First-principles data

When KSr2Ca3 (P4/mmm) is calculated with PBEsol+D3(BJ), the cell volume (Z = 1) is 271.6 Å³.

We ran hybrid DFT (HSE06) on Ti2Zr4B3C (C2) and found that its cell volume is 304.9 Å³ and its number of formula units Z is 2.

We ran r2SCAN+rVV10 on Li3Ni2Mn3O8 (R-3) and found that its cell volume (hexagonal axes) is 427.7 Å³, its number of formula units Z is 3 and its volume per atom is 8.910 Å³.

When Nb2MoRu4Cu (P4/mmm) is calculated with DFT (r2SCAN), the cell volume is 117.5 Å³ and the number of formula units Z is 1.